Computed values

Formula, Symmetry, Case, Functional, Result, observed
ordered Ga0.5Al0.5Sb, R3m, -, r2SCAN meta-GGA, mass per unit volume 4.84 g/cm3; formation energy with respect to competing phases 3 meV per atom; E_coh per atom 3.13 eV per atom, -
HoAgPF, P4/nmm, -, r2SCAN meta-GGA, mass per unit volume 8.26 g/cm3; formation energy with respect to competing phases 132 meV per atom, -
Ac4NiMn3O12, R-3, -, r2SCAN+U, mass per unit volume 8.88 g/cm3; formation energy with respect to competing phases 0 meV per atom, -
U3Os3Sb4, I-42d, -, r2SCAN meta-GGA, mass per unit volume 13.03 g/cm3; E_coh per atom 5.38 eV per atom; DOS at the Fermi level 1.227 per eV per atom, -
BaScO2F, P4/mmm, -, r2SCAN meta-GGA, mass per unit volume 5.37 g/cm3; E_coh per atom 6.24 eV per atom, -
TaWGe, P3m1, -, DFT (PBEsol), mass per unit volume 14.29 g/cm3; average distance from each atom to its closest neighbor 2.646 Å; cell parameter a 3.157 Å; unit cell dimension c 5.888 Å; mean distance between the germanium site and the 6 closest atoms 2.689 Å, -
palmierite (K2Pb(SO4)2), -, -, r2SCAN meta-GGA, mass per unit volume 4.37 g/cm3; formation energy with respect to competing phases -19 meV per atom; E_coh per atom 4.40 eV per atom, "density = 4.352 g/cm³ (trigonal, calculated from lattice parameters, X-ray)"
IrTeCl, P6_3/mmc, -, r2SCAN+rVV10, mass per unit volume 7.83 g/cm3; formation energy with respect to competing phases 78 meV per atom; E_coh per atom 4.24 eV per atom, -
MgRhH3, Pm-3m, -, DFT (PBEsol), mass per unit volume 5.17 g/cm3; DOS at the Fermi level 0.13 per eV per atom, -
Lu3Ir7B2, R-3m, -, DFT (PBE), mass per unit volume 16.78 g/cm3; formation energy with respect to competing phases 24 meV per atom; E_coh per atom 7.07 eV per atom; DOS at the Fermi level 0.89 per eV per atom, -
Tm2Te3, R-3m, spin polarization neglected, r2SCAN+rVV10, mass per unit volume 7.22 g/cm3, -
KCoO2, R-3c, -, r2SCAN+U, mass per unit volume 3.03 g/cm3; formation energy with respect to competing phases 180 meV per atom, "KCoO2 (tetragonal, P4/nmm): density = 3.65 g/cm³ (powder, directly measured, not X-ray density)"
KTaB2O6, Cm, -, r2SCAN meta-GGA, mass per unit volume 4.07 g/cm3; formation energy with respect to competing phases 15 meV per atom; E_coh per atom 6.59 eV per atom, -
FeNi2Pt, P4/mmm, -, r2SCAN+rVV10, mass per unit volume 12.61 g/cm3; formation energy with respect to competing phases -20 meV per atom; E_coh per atom 5.45 eV per atom; DOS at the Fermi level 0.54 per eV per atom, -
CdP8Te, P2, -, r2SCAN+rVV10, mass per unit volume 3.40 g/cm3; formation energy with respect to competing phases 33 meV per atom; E_coh per atom 3.29 eV per atom, -
CaBe4CN2, R-3m, -, r2SCAN meta-GGA, mass per unit volume 2.94 g/cm3; formation energy with respect to competing phases 60 meV per atom; E_coh per atom 5.15 eV per atom, -
Ni2Ta7C4S6, R-3m, -, r2SCAN+rVV10, mass per unit volume 10.07 g/cm3; formation energy with respect to competing phases 42 meV per atom; E_coh per atom 7.08 eV per atom; DOS at the Fermi level 0.31 per eV per atom, -
Rb2Mn3Cl12, P-4, -, DFT (PBE), mass per unit volume 2.52 g/cm3; formation energy with respect to competing phases 86 meV per atom; E_coh per atom 2.97 eV per atom; DOS at the Fermi level 0.17 per eV per atom, -
ScOs2Si2, Pbcm, -, r2SCAN meta-GGA, mass per unit volume 10.84 g/cm3; E_coh per atom 6.61 eV per atom; DOS at the Fermi level 0.38 per eV per atom, -
KMgIr4ZnP2, P4/mmm, -, r2SCAN meta-GGA, mass per unit volume 10.06 g/cm3; E_coh per atom 4.87 eV per atom; DOS at the Fermi level 0.38 per eV per atom, -
β-Cr2N, -, spin polarization neglected, DFT (PBE), mass per unit volume 6.77 g/cm3; E_coh per atom 4.89 eV per atom; DOS at the Fermi level 1.05 per eV per atom, "Cr2N (P-31m): density = 6.51 g/cm³ (X-ray density); Cr2N (hexagonal, P-31m): cohesive energy = 4.78 eV per atom (atomization enthalpy at 298 K, thermochemical cycle)"
Heusler DyCu2In, -, -, r2SCAN meta-GGA, mass per unit volume 9.44 g/cm3; formation energy with respect to competing phases 29 meV per atom; DOS at the Fermi level 0.32 per eV per atom, -
Tl3PO4, Fm-3m, -, r2SCAN+rVV10, mass per unit volume 8.22 g/cm3; formation energy with respect to competing phases 89 meV per atom; E_coh per atom 4.36 eV per atom, -
Pt2NiSi, I4/mcm, -, r2SCAN meta-GGA, mass per unit volume 14.76 g/cm3; formation energy with respect to competing phases 126 meV per atom; E_coh per atom 5.63 eV per atom; DOS at the Fermi level 0.21 per eV per atom, -